Formula; Space group; Method; Bulk modulus B0 [GPa]
HfZnGa6; P4/mmm; DFT (r2SCAN); 89
MgRu4Si3; P4/mmm; DFT (r2SCAN); 243